| formula | symmetry | system | functional | remark | result |
|---|---|---|---|---|---|
| trigonal AuCu2Y3 | P-3m1, #164 | - | DFT-PBEsol | - | average DOS within approximately ±0.4 eV of the Fermi level 0.692 states/eV per atom; Voigt–Reuss–Hill shear modulus 36.73 GPa; Hill-averaged Young's modulus 96.15 GPa; highest Γ-point phonon frequency of the simulation cell 150.3 cm-1; energy relative to the composition-weighted average of YCu and YAu in their Pm-3m forms -0.047 meV per atom; isotropic Poisson ratio (VRH) 0.309 |
| half-Heusler PdMgSb | - | - | DFT (LDA) | - | average DOS within approximately ±0.4 eV of the Fermi level 0.384 states/eV per atom |
| tetragonal In4NSb3 | P-4m2, #115 | cadmium incorporated on the indium sublattice (Cd_In) (next to 2 N), doped with 25% cadmium | DFT-PBE | - | average DOS within approximately ±0.4 eV of the Fermi level 0.245 states/eV per atom |
| rhombohedral nickel monoaluminide | R-3m, #166 | - | DFT (r2SCAN) | - | average DOS within approximately ±0.4 eV of the Fermi level 0.426 states/eV per atom |
| orthorhombic Ta3HfSe3O5 | Pmm2, #25 | - | DFT (r2SCAN) | - | average DOS within approximately ±0.4 eV of the Fermi level 0.344 states/eV per atom |
| orthorhombic CdAu | Pmma, #51 | same cell size and shape as MgCd | DFT-PBEsol | - | average DOS within approximately ±0.4 eV of the Fermi level 0.315 states/eV per atom |
| Nb3B2 | P4/mbm | - | DFT (LDA) | - | average DOS within approximately ±0.4 eV of the Fermi level 0.334 states/eV per atom |
| orthorhombic MoW2NbSe8 | Imm2, #44 | phosphorus incorporated on the selenium sublattice (P_Se) (site 1 of 4), doped with 12.5% phosphorus | PBE+D3(BJ) | doubtful | average DOS within approximately ±0.4 eV of the Fermi level 0.446 states/eV per atom |